DFT results

HSE06 with spin-orbit coupling where it matters, at 300 K predicts that Ba(ClO3)2 [Fdd2, #43] has a HSE06 electron DOS mass of 7.95 mₑ.

HSE06 with spin-orbit coupling where it matters, at 300 K predicts that ZnGeF6 [R-3, #148] has a HSE06 electron DOS mass of 0.53 mₑ.

HSE06 with spin-orbit coupling where it matters, at 300 K predicts that ordered Sb2Se0.5S2.5 [Pmn2_1, #31] (carriers: electrons) has a HSE06 electron DOS mass of 1.46 mₑ.